Task: estimate the r2SCAN result for KBr2Cl in R-3m.
Answer: volume of the unit cell (hexagonal axes) 551.3 Å³ and number of atoms in the cell 12